With r²SCAN, we obtain for AcRh2Al5 [Immm] an energy above hull of 0.0 meV/atom, a cohesive energy of 4.86 eV/atom, a states at Fermi level of 0.40 per eV per atom, an unenhanced Sommerfeld coefficient of 7.44 mJ/(mol K²), a density of 6.24 g/cm³ and a formation energy with spin-orbit coupling of -0.817 eV/atom.
With r²SCAN, we obtain for ZrPdPtAl [F-43m] an energy above hull of 88 meV/atom, a cohesive energy of 5.74 eV/atom, a states at Fermi level of 0.57 per eV per atom, an unenhanced Sommerfeld coefficient of 5.36 mJ/(mol K²), a density of 10.47 g/cm³ and a formation energy with spin-orbit coupling of -0.968 eV/atom.
Calculations on Y2Ag3SnTe6 [C2/m] with r²SCAN+rVV10 yield an energy above hull of 65 meV/atom, a cohesive energy of 3.78 eV/atom, a states at Fermi level of 0.19 per eV per atom, an unenhanced Sommerfeld coefficient of 5.4 mJ/(mol K²), a density of 6.71 g/cm³ and a formation energy with spin-orbit coupling of -0.719 eV/atom.
With r²SCAN+rVV10, we obtain for Ag4Cl6F [C2] an energy above hull of 56 meV/atom, a cohesive energy of 2.61 eV/atom, a states at Fermi level of 0.52 per eV per atom, an unenhanced Sommerfeld coefficient of 13.4 mJ/(mol K²) and a density of 4.30 g/cm³.
With r²SCAN, we obtain for Hf3TaB4 [Pm] an energy above hull of 12 meV/atom, a cohesive energy of 7.29 eV/atom, a states at Fermi level of 0.34 per eV per atom, an unenhanced Sommerfeld coefficient of 6.48 mJ/(mol K²), a density of 12.68 g/cm³ and a formation energy with spin-orbit coupling of -0.813 eV/atom.
Calculations on Ce3SbSe2 [P-3m1] with r²SCAN+rVV10 yield an energy above hull of 8 meV/atom, a cohesive energy of 5.41 eV/atom, a states at Fermi level of 0.64 per eV per atom, an unenhanced Sommerfeld coefficient of 9.06 mJ/(mol K²), a density of 6.63 g/cm³ and a formation energy with spin-orbit coupling of -1.869 eV/atom.
With GGA-PBEsol, we obtain for WTi2Pt [P4/mmm] a lowest optical phonon at the zone centre (negative if imaginary) of 133.9 cm⁻¹, a mean linear thermal expansion coefficient at 300 K of 7.365 10⁻⁶/K, a mean Grüneisen parameter at 300 K of 1.854, a heat capacity at constant pressure at 300 K of 95.84 J/(mol K) and an entropy at 298.15 K of 128.40 J/(mol K).
Calculations on beta-CoSn3 with r²SCAN+DMFT at 600 K with a fixed double counting yield a magnetic ions' share of the states at the poorer edge of the gap by DMFT, taken as 0 if there is no gap or a wide band sets it of 0.00 % and an electronic heat capacity coefficient by DMFT of 5.44 mJ/(mol K²).
With r²SCAN, we obtain for Sc2PtP [Amm2] an energy above hull of 85 meV/atom, a cohesive energy of 5.70 eV/atom, a states at Fermi level of 0.35 per eV per atom, an unenhanced Sommerfeld coefficient of 3.32 mJ/(mol K²), a density of 7.25 g/cm³ and a formation energy with spin-orbit coupling of -1.410 eV/atom.
Calculations on FePdPtCu [I-4m2] with r²SCAN yield an energy above hull of 0.0 meV/atom, a cohesive energy of 4.84 eV/atom, a states at Fermi level of 0.40 per eV per atom, an unenhanced Sommerfeld coefficient of 3.72 mJ/(mol K²), a density of 12.86 g/cm³ and a formation energy with spin-orbit coupling of -0.249 eV/atom.
With r²SCAN, we obtain for GaSiP3 [Pnma] an energy above hull of 103 meV/atom, a cohesive energy of 3.73 eV/atom, a states at Fermi level of 0.03 per eV per atom, an unenhanced Sommerfeld coefficient of 0.30 mJ/(mol K²) and a density of 3.47 g/cm³.
Calculations on Fe3Ge [Pm-3m] (-1% uniaxial strain along [001]) with PBEsol+DMFT yield an electronic heat capacity coefficient γ of 105.16 mJ/(mol K²).
With r²SCAN, we obtain for Sr7Hf(BO3)6 [R-3] a vibrational entropy (50 K) of 58 J/(mol K), a vibrational entropy (100 K) of 198 J/(mol K), a vibrational entropy (200 K) of 454 J/(mol K), a vibrational entropy (298 K) of 653 J/(mol K), a vibrational entropy (600 K) of 1091 J/(mol K) and a vibrational entropy (1000 K) of 1462 J/(mol K).
With PBEsol+DMFT, we obtain for TiAl5 [P6322] an electronic heat capacity coefficient γ of 15.768 mJ/(mol K²).
Calculations on Ba5SrAs4 [Immm] with r²SCAN+rVV10 yield an energy above hull of 106 meV/atom, a cohesive energy of 3.78 eV/atom, a states at Fermi level of 0.02 per eV per atom, an unenhanced Sommerfeld coefficient of 0.5 mJ/(mol K²) and a density of 4.36 g/cm³.
Calculations on a film, in (100) orientation, of CaCo2P2 (about 8 Å thick (on the ordered crystal's own axes), with Ba for the outermost Ca) with PBEsol+DMFT yield an electronic heat capacity coefficient γ of 10.070 mJ/(mol K²).